First-principles data

Within r2SCAN, HfScSi [Amm2] is found to have a conventional cell volume (30 atoms) of 602.1 Å³ and a volume per atom of 20.07 Å³.
Within PBEsol, Mg$_3$N$_3$P [P6$_3$/mmc] is found to have a conventional cell volume of 182.6 Å³ and a number of formula units Z of 2.
Within AM05, CaPb$_3$ [Pm$\bar{3}$m] is found to have a conventional cell volume of 118.3 Å³ and a number of atoms in the cell of 4.
CdI2-type platinum diselenide was studied in LDA, where its conventional cell volume (3 atoms) equals 58.51 Å³.
GaInV$_{10}$ [C2/m] was studied in TM (remark: doubtful: the cell isn't fully relaxed), where its conventional cell volume equals 334.7 Å³ and its number of formula units Z equals 2.
Within PBEsol, HfIr$_3$WZr [R3m] is found to have a conventional cell volume (hexagonal axes) of 301.9 Å³ and a number of atoms in the cell of 18.
AgGa$_3$In$_6$ [P2$_1$/c] was studied in r2SCAN, where its conventional cell volume equals 468.4 Å³, its number of atoms in the cell equals 20 and its volume per atom equals 23.42 Å³.
Within PBE, antimony [Im$\bar{3}$m] is found to have a conventional cell volume (2 atoms) of 54.20 Å³.